Crystal  Space group  System  Theory  Result
Pd2AsTe  P-6m2  element: Te  r2SCAN, harmonic, at constant volume  harmonic vibrational heat capacity at 298 K calculated with r2SCAN 97.2 J/(mol K)
OsSbS  P2_1/c  -  PET-OMAD-S (machine-learned potential)  minimum optical phonon frequency ω_min at the Γ point (imaginary modes negative) 101.3 cm⁻¹; linear CTE α_avg (300 K) 5.640 10⁻⁶/K; Grüneisen coefficient at a temperature of 300 K 1.251; C_p at 300 K 67.62 J/(mol K); third-law entropy at 298.15 K 81.75 J/(mol K)